Computed values

Crystal, Space group, Theory, Result
Sc3RhB2, Cm, r2SCAN, unit cell volume (144 atoms) 2150 Å³
Li2IrI3Br3, "P1, #1", HSE06+D3(BJ), unit-cell volume (Z = 1) 234.4 Å³; volume per atom 26.05 Å³
Ba4Sm2Cu2O9, "P-4n2, #118", r2SCAN+U, conventional cell volume (Z = 2) 547.1 Å³
InGaB2As3Sb, P1, MACE-MPA-0 (machine-learned potential), volume of the conventional unit cell (16 atoms) 329.6 Å³